Calculated properties

r2SCAN+U+rVV10 gives Sr$_2$CoO$_2$Cl$_2$ (No. 139) a calculated minimum direct energy gap of 2.97 eV.
HSE06 gives RbAlS$_2$ (No. 122) a calculated minimum direct energy gap of 4.84 eV.
r2SCAN+U predicts that CsFe$_2$F$_5$ (No. 139) has a calculated minimum direct energy gap of 2.45 eV.
HSE06 predicts that CsZnAs (P63/mmc) has a calculated minimum direct energy gap of 1.14 eV.
Measurements on Ca2SnO4 (Pbam) find a band gap of 5.05 eV. HSE06 predicts that Ca2SnO4 (Pbam) has a calculated minimum direct energy gap of 4.57 eV.
HSE06 predicts that NaTl$_2$O$_2$Cl$_3$ (No. 59) has a calculated minimum direct energy gap of 0.76 eV.
HSE06 predicts that Ca$_5$P$_8$ (No. 12) has a calculated minimum direct energy gap of 1.91 eV.
HSE06 predicts that KAu (No. 225) has a calculated minimum direct energy gap of 2.79 eV and a mass density of 4.90 g/cm³.
In experiments on BeTe (zinc blende, F-43m), the smallest direct gap is 4.1 eV (300 K, optical reflection). In experiments on BeTe (zincblende, F-43m), the density is 5.09 g/cm³ (calculated (X-ray) density). HSE06 predicts that wurtzite BeTe has a calculated minimum direct energy gap of 3.55 eV and a mass density of 5.08 g/cm³.
In the lab, Fe2GeO4 (Fd-3m) shows an optical gap of 2.3 eV (spinel, single crystal, approximate, optical absorption edge). r2SCAN+U predicts that Fe$_2$GeO$_4$ (No. 227) has a calculated minimum direct energy gap of 1.67 eV.
r2SCAN+rVV10 predicts that RbLuMg2Se4 (R-3m) has a calculated minimum direct energy gap of 2.87 eV.
HSE06 gives K$_3$VO$_4$ (No. 121) a calculated minimum direct energy gap of 5.52 eV.